{"formula": "Pd2FeCo", "sg": "Pmm2", "xc": "LDA", "remark": "another spin order may be lower", "total spin moment per formula unit [μB]": 5.31}
{"formula": "CuIr2O6", "sg": "C2/m", "xc": "r2SCAN+U+rVV10", "total spin moment per formula unit [μB]": 0.00}
{"formula": "MnPaAsO6", "sg": "P-31c", "xc": "r2SCAN+U", "total spin moment per formula unit [μB]": 0.00}
{"formula": "Y166", "sg": "P6/mmm", "xc": "WC", "total spin moment per formula unit [μB]": 12.96}
{"formula": "CeAc2PaN4", "sg": "P2/m", "xc": "r²SCAN", "total spin moment per formula unit [μB]": 0.00}
{"formula": "lead(IV) oxide", "sg": "R-3m", "xc": "r2SCAN+rVV10", "total spin moment per formula unit [μB]": 0.00}
{"formula": "ZrVS4", "sg": "P2/m", "xc": "PBE+D3(BJ)", "remark": "another spin order may be lower", "total spin moment per formula unit [μB]": 0.99}
{"formula": "Y2Pt3Cu14", "sg": "R-3m", "xc": "r²SCAN", "total spin moment per formula unit [μB]": 0.00}
{"formula": "RuWCN", "sg": "Pmm2", "xc": "MS2", "total spin moment per formula unit [μB]": 0.42}
{"formula": "LaMnSbO6", "sg": "P312", "xc": "HSE06", "remark": "other calculations of this phase find no net moment", "total spin moment per formula unit [μB]": 3.00}
{"formula": "Cs4NbSbCl12", "sg": "P4/mmm", "xc": "r2SCAN+rVV10", "total spin moment per formula unit [μB]": 0.00}
{"formula": "ZrTiCl2", "sg": "R3m", "xc": "vdW-DF-cx", "total spin moment per formula unit [μB]": 0.00}
{"formula": "Mn2Fe3Ge", "sg": "I41/amd", "xc": "r²SCAN", "total spin moment per formula unit [μB]": 0.00}
{"formula": "CuMnGa2O5", "sg": "C2/m", "xc": "r2SCAN+U", "total spin moment per formula unit [μB]": 0.00}
{"formula": "FePd5As", "sg": "P4/mmm", "xc": "r²SCAN", "total spin moment per formula unit [μB]": 0.00}
{"formula": "SrCu2ThTe4", "sg": "C2/m", "xc": "HSEsol", "total spin moment per formula unit [μB]": 0.00}